At the r²SCAN level, TlBiP₂S₆ (space group P2₁, No. 4) shows a powder SHG coefficient of 26.8 pm/V, a maximum SHG coefficient d for parallel pump and harmonic polarizations of 59.4 pm/V and a Miller coefficient of 0.154 pm/V.

According to r²SCAN, BiTeI (space group P3m1) has a powder SHG coefficient of 61.6 pm/V, a maximum SHG coefficient d for parallel pump and harmonic polarizations of 92.0 pm/V and a Miller coefficient of 0.072 pm/V.

At the r²SCAN level, Y₃CuGeS₇ (space group P6₃, No. 173) shows a powder SHG coefficient of 3.90 pm/V, a maximum SHG coefficient d for parallel pump and harmonic polarizations of 4.69 pm/V and a Miller coefficient of 0.018 pm/V.

According to r²SCAN, Cu₃VSe₄ (space group P4̄3m, No. 215) has a powder SHG coefficient of 5.35 pm/V, a maximum SHG coefficient d for parallel pump and harmonic polarizations of 7.31 pm/V, an optical refractive index of 2.78 and a Miller coefficient of 0.018 pm/V.

At the r²SCAN level, W₂MoSe₄S₂ (space group P3m1, No. 156) shows a powder SHG coefficient of 13.9 pm/V, a maximum SHG coefficient d for parallel pump and harmonic polarizations of 20.4 pm/V and a Miller coefficient of 0.013 pm/V.

At the r²SCAN level, 3R-MoS2 (space group R3m) shows a powder SHG coefficient of 7.07 pm/V, a maximum SHG coefficient d for parallel pump and harmonic polarizations of 12.3 pm/V and a Miller coefficient of 0.006 pm/V.

According to r²SCAN, CTAS (Ca₃Al₃TaSi₂O₁₄) has a powder SHG coefficient of 0.56 pm/V, a maximum SHG coefficient d for parallel pump and harmonic polarizations of 0.81 pm/V and a Miller coefficient of 0.062 pm/V.

According to r²SCAN, Mg₂CdTe₃ (space group Cc, No. 9) has a powder SHG coefficient of 18.1 pm/V, a maximum SHG coefficient d for parallel pump and harmonic polarizations of 25.6 pm/V and a Miller coefficient of 0.181 pm/V.

At the r²SCAN level, Rb₃V₅O₁₄ (space group P31m, No. 157) shows a powder SHG coefficient of 11.5 pm/V, a maximum SHG coefficient d for parallel pump and harmonic polarizations of 15.9 pm/V and a Miller coefficient of 0.417 pm/V.

At the r²SCAN level, Bi2MgTiO6 (space group R3) shows a powder SHG coefficient of 8.55 pm/V, a maximum SHG coefficient d for parallel pump and harmonic polarizations of 11.0 pm/V and a Miller coefficient of 0.079 pm/V.

At the r²SCAN level, GaIrS (space group Pmn21) shows a powder SHG coefficient of 138 pm/V, a maximum SHG coefficient d for parallel pump and harmonic polarizations of 310 pm/V and a Miller coefficient of 0.033 pm/V.